Crystal	Symmetry	Functional	Unit cell volume (Z = 2) [Å³]
C4H8N2O2Se	P-1, #2	rVV10	327.9